Calculated properties

HfZr3Fe8 (space group R3m); DFT (r2SCAN); modulus of rigidity 88.2 GPa; modulus of elasticity in tension 219 GPa; transverse contraction ratio 0.24; volumetric mass density 8.40 g/cm³; bulk modulus B 140 GPa; A^U 0.10
cubic Mn2NbTi (space group No. 225); DFT (r2SCAN); modulus of rigidity 77.4 GPa; modulus of elasticity in tension 204 GPa; transverse contraction ratio 0.32; volumetric mass density 7.60 g/cm³; bulk modulus B 185 GPa; A^U 0.94
tetragonal CuGa2Ta (space group No. 123); DFT (r2SCAN); modulus of rigidity 85.5 GPa; modulus of elasticity in tension 218 GPa; transverse contraction ratio 0.27; volumetric mass density 10.9 g/cm³; bulk modulus B 160 GPa; A^U 0.05
tetragonal Ru2SnTi (space group No. 139); r²SCAN+rVV10; modulus of rigidity 125 GPa; modulus of elasticity in tension 317 GPa